Crystal & Space group & Case & Method & Result \\
\hline
BeCd4Se5 & I-4 & 300 K & r2SCAN+rVV10 & lattice contribution to the thermal conductivity parallel to a 4.2 W/mK; κL,b 4.2 W/mK; phonon thermal conductivity parallel to c 3.4 W/mK \\
Al4Ga2O9 & P-3c1 & 300 K & r2SCAN & lattice contribution to the thermal conductivity parallel to a 15 W/mK; κL,b 15 W/mK; phonon thermal conductivity parallel to c 18 W/mK \\
SnPt2O6 & C2/m & 600 K & r2SCAN+rVV10 & lattice contribution to the thermal conductivity parallel to a 18 W/mK; κL,b 44 W/mK; phonon thermal conductivity parallel to c 15 W/mK \\
CrSnSbO6 & P42nm & at 600 K & r2SCAN+U & lattice contribution to the thermal conductivity parallel to a 14 W/mK; κL,b 14 W/mK; phonon thermal conductivity parallel to c 17 W/mK \\
BaFe2(SeO3)4 & P2/c & at 600 K & r2SCAN+U & lattice contribution to the thermal conductivity parallel to a 0.90 W/mK; κL,b 1.1 W/mK; phonon thermal conductivity parallel to c 0.81 W/mK \\
Ca4BiSbO & I4mm & at 300 K & r2SCAN+rVV10 & lattice contribution to the thermal conductivity parallel to a 2.5 W/mK; κL,b 2.5 W/mK; phonon thermal conductivity parallel to c 1.5 W/mK \\
Pt2CsSe3 & R-3m & 600 K & r2SCAN+rVV10 & lattice contribution to the thermal conductivity 1.2 W/mK; kL (no isotope scattering) 1.2 W/mK; lattice thermal conductivity including grain-boundary scattering (100 nm grains) 1.0 W/mK; lattice component of thermal diffusivity 0.84 mm²/s; CV/V 1.47 MJ/(m³ K); mode-heat-capacity-weighted average anharmonic linewidth as a percentage of frequency 2.0 \\
Au2NiGeO4 & P2/m & 300 K & r2SCAN+U & lattice contribution to the thermal conductivity parallel to a 15 W/mK; κL,b 19 W/mK; phonon thermal conductivity parallel to c 24 W/mK \\
BiBa3N & P63/mmc & 300 K & r2SCAN+rVV10 & lattice contribution to the thermal conductivity parallel to a 0.89 W/mK; κL,b 0.89 W/mK; phonon thermal conductivity parallel to c 2.8 W/mK \\
MoTiCu6Se8 & P-42m & 300 K & r2SCAN & lattice contribution to the thermal conductivity 5.2 W/mK; kL (no isotope scattering) 5.3 W/mK; lattice thermal conductivity including grain-boundary scattering (100 nm grains) 2.7 W/mK; lattice component of thermal diffusivity 2.9 mm²/s; CV/V 1.77 MJ/(m³ K); mode-heat-capacity-weighted average anharmonic linewidth as a percentage of frequency 1.4 \\
Hf7Ca2O16 & R-3 & 600 K & r2SCAN & lattice contribution to the thermal conductivity parallel to a 2.7 W/mK; κL,b 2.7 W/mK; phonon thermal conductivity parallel to c 2.5 W/mK \\
FeNi3BaO8 & C2/m & 300 K & r2SCAN+U & lattice contribution to the thermal conductivity 13 W/mK; kL (no isotope scattering) 13 W/mK; lattice thermal conductivity including grain-boundary scattering (100 nm grains) 9.4 W/mK; lattice component of thermal diffusivity 6.0 mm²/s; CV/V 2.18 MJ/(m³ K); mode-heat-capacity-weighted average anharmonic linewidth as a percentage of frequency 0.91 \\
MgAg2SiS4 & I-4 & 300 K & r2SCAN & lattice contribution to the thermal conductivity 0.70 W/mK; kL (no isotope scattering) 0.71 W/mK; lattice thermal conductivity including grain-boundary scattering (100 nm grains) 0.63 W/mK; lattice component of thermal diffusivity 0.42 mm²/s; CV/V 1.68 MJ/(m³ K); mode-heat-capacity-weighted average anharmonic linewidth as a percentage of frequency 4.8 \\
Cs2KAs & P63/mmc & at 300 K & r2SCAN+rVV10 & lattice contribution to the thermal conductivity parallel to a 0.54 W/mK; κL,b 0.54 W/mK; phonon thermal conductivity parallel to c 0.58 W/mK \\
Mn4SrO8 & C2/m & 600 K & r2SCAN+U & lattice contribution to the thermal conductivity parallel to a 4.6 W/mK; κL,b 9.4 W/mK; phonon thermal conductivity parallel to c 3.2 W/mK \\
ZnHgS2 & Cm & 300 K & r2SCAN & lattice contribution to the thermal conductivity parallel to a 1.2 W/mK; κL,b 1.9 W/mK; phonon thermal conductivity parallel to c 0.98 W/mK \\